Calculated properties

Crystal; Symmetry; Method; Exchange splitting of the conduction band minimum [eV]
CrBr3; R-3; r²SCAN+rVV10; 0.87